Calculations on a substitutional F impurity at the O site adjacent to a substitutional Mg impurity at the Hf site (F_O–Mg_Hf) in baddeleyite-type HfO2 with PBE0 (remark: the host may rearrange around F_O–Mg_Hf(+1)) yield an E_bind (F_O^{+} + Mg_Hf^{0} ⇌ (F_O–Mg_Hf)^{+}, positive = bound) of 0.54 eV.